Formula & Symmetry & Theory & Remark & Result \\
\hline
In3P2As & I-4m2 & AM05 & - & volume of the conventional unit cell (Z = 2) 317.2 Å³ \\
FePb & Cmmm & SOGGA11 & - & unit-cell volume (12 atoms) 246.5 Å³ \\
TiNbO4 & Cmmm & PET-OMat-S (machine-learned potential) & - & cell volume 138.0 Å³; number of formula units Z 2 \\
ScCuSn & F$\bar{4}$3m & PET-OMAD-S (machine-learned potential) & - & volume of the conventional unit cell (12 atoms) 232.3 Å³; volume per atom 19.36 Å³ \\
Ca$_2$HfVN$_4$ & P2/m & r²SCAN & doubtful: a missing or small moment may come from starting with too little spin, or none & conventional cell volume (Z = 1) 95.11 Å³ \\
GeSb2Se2Te2 & R3m & rev-vdW-DF2 & - & volume of the conventional unit cell (hexagonal axes, 21 atoms) 581.2 Å³ \\
KMg$_4$BiAs$_2$ & P4mm & r²SCAN & - & unit cell volume (Z = 1) 218.7 Å³ \\
Lu$_2$Ge$_2$O$_7$ & C2/m & mBEEF & - & unit-cell volume 300.5 Å³; number of atoms in the cell 22; volume per atom 13.66 Å³ \\